Formula & Symmetry & Method & Result \\
\hline
YCsS$_{2}$ & R$\bar{3}$m, #166 & DFT (r2SCAN) & unit cell volume (hexagonal axes) 350.1 Å³; number of atoms in the cell 12; volume per atom 29.18 Å³ \\
Mo$_{3}$ZnS$_{4}$ & P1, #1 & r²SCAN+rVV10 & volume of the conventional unit cell (Z = 2) 279.7 Å³ \\
Cu9Sn8 & Fmm2 & DFT (r2SCAN) & conventional cell volume (68 atoms) 1229 Å³ \\
Ni$_{2}$CoFe & P4mm, #99 & EAM (force field) & conventional cell volume 44.51 Å³; number of formula units Z 1; volume per atom 11.13 Å³ \\
SnCu$_{2}$Y & Fm$\bar{3}$m, #225 & DFT-PBEsol & unit-cell volume (16 atoms) 279.1 Å³ \\
ε-InSe & P$\bar{6}$m2, #187 & r²SCAN+rVV10 & cell volume V (8 atoms) 235.5 Å³; volume per atom 29.44 Å³ \\
ScAgCaF$_{6}$ & P4$_{2}$nm, #102 & DFT (r2SCAN) & unit cell volume (Z = 2) 276.8 Å³ \\
RuMn$_{2}$C$_{6}$P$_{6}$ & P$\bar{3}$1m, #162 & DFT-PBEsol & unit-cell volume 284.3 Å³; number of atoms in the cell 15; volume per atom 18.96 Å³ \\
trigonal Al2NdGe2 & P-3m1 & DFT (r2SCAN) & volume of the unit cell (Z = 1) 108.7 Å³ \\
AlIn$_{3}$N$_{2}$Sb$_{2}$ & Pm, #6 & HSE12s & cell volume 164.5 Å³; number of formula units Z 1 \\
CdSiP2 & I-42d & revTPSS & unit cell volume 339.2 Å³; number of formula units Z 4 \\
SiNH$_{6}$I & Pmn2$_{1}$, #31 & PBE+D3 & volume of the conventional unit cell (Z = 2) 243.0 Å³ \\
Ta3SbO10 & P4mm & PET-MAD-S 1.6 (machine-learned potential) & cell volume V 259.3 Å³; number of formula units Z 1 \\
β-Li3PO4 & Pmn21 & DFT (r2SCAN) & unit cell volume (Z = 2) 153.3 Å³ \\
stannite Cu2ZnGeSe4 & I-42m & r²SCAN+rVV10 & volume of the conventional unit cell 343.4 Å³; number of formula units Z 2 \\
GdLi$_{4}$As$_{2}$ & R$\bar{3}$m, #166 & r²SCAN+rVV10 & unit cell volume (hexagonal axes) 358.1 Å³; number of atoms in the cell 21 \\